dihafnium nitride in Pnnm / DFT-r2SCAN / G-modulus 119 GPa / E-modulus 298 GPa
Mg3SeS2 in Immm / DFT-r2SCAN / G-modulus 53.1 GPa / E-modulus 129 GPa / Poisson's ratio ν 0.21 / mass per unit volume 3.22 g/cc / hydrostatic bulk modulus 74.5 GPa / universal anisotropy factor A_U 0.02
LaMg2Al9 in R-3m / DFT-r2SCAN / G-modulus 32.2 GPa / E-modulus 84.1 GPa / Poisson's ratio ν 0.31 / mass per unit volume 3.11 g/cc / hydrostatic bulk modulus 72.2 GPa / universal anisotropy factor A_U 0.14
Ta3O2 in Aem2 / DFT-r2SCAN / real dielectric function ε_1(633 nm) 11 / imaginary part of the dielectric function at 633 nm 23
K2ZrTeO6 in Fm-3m / DFT-r2SCAN / G-modulus 115 GPa / E-modulus 281 GPa / Poisson's ratio ν 0.22 / mass per unit volume 5.02 g/cc / hydrostatic bulk modulus 169 GPa / universal anisotropy factor A_U 0.25
Hf4FeNi in I422 / DFT-r2SCAN / Hf-5d N(E_F) per eV per Hf atom 0.90 / Fe-3d N(E_F) per eV per Fe atom 0.89 / Ni-3d N(E_F) per eV per Ni atom 0.50
FeCoRuAl in F-43m / DFT-r2SCAN / volume magnetization μ_0M 1.11 T / degree of spin polarisation at the Fermi energy -37 %
Fe13Ag3 in P4/mmm / DFT-r2SCAN / maximum on-site magnetic moment 2.98 μ_B / volume magnetization μ_0M 2.03 T / magnitude of the spin polarization at the Fermi level 69 % / magnetic energy difference ΔE = E_other − E_FM (lowest-energy other order) 78 meV per magnetic atom